Calculated properties

Formula  Symmetry  Method  Result
orthorhombic WSTe  #44  r2SCAN+D3(BJ)  volume of the conventional unit cell (24 atoms) 521.5 Å³
rhombohedral Ta2BSe2  #166  r2SCAN+D4  cell volume (hexagonal axes) 263.1 Å³; number of formula units Z 3